Within GGA-PBEsol, cubic TaZrMo$_{4}$ in F$\bar{4}$3m, #216 is found to have a conventional cell volume (24 atoms) of 413.2 Å³.
Within r2SCAN+rVV10, tetragonal Sn$_{4}$S$_{5}$ in I4/m, #87 is found to have a unit cell volume (Z = 2) of 435.4 Å³ and a volume per atom of 24.19 Å³.
Within GGA-PBEsol, Cr2ZrTi2CO4 in Imm2 (remark: doubtful) is found to have a volume of the unit cell of 196.8 Å³, a number of formula units Z of 2 and a volume per atom of 9.842 Å³.
tetragonal CrFe$_{2}$Ni$_{9}$ in P4/mmm, #123 was studied in r²SCAN, where its volume of the conventional unit cell equals 131.3 Å³ and its number of atoms in the cell equals 12.
Na3P in Fm-3m was studied in r2SCAN+rVV10, where its volume of the conventional unit cell (16 atoms) equals 327.5 Å³.
Within HISS, orthorhombic HfV$_{2}$Si$_{6}$ in C222, #21 is found to have a cell volume V of 241.4 Å³ and a number of formula units Z of 2.
tetragonal MoZnAl$_{2}$ in I$\bar{4}$m2, #119 was studied in LDA+SOC, where its conventional cell volume equals 112.5 Å³ and its number of formula units Z equals 2.
cubic Cs$_{2}$NaTiCl$_{6}$ in Fm$\bar{3}$m, #225 was studied in GGA-PBE, where its cell volume V (40 atoms) equals 1180 Å³.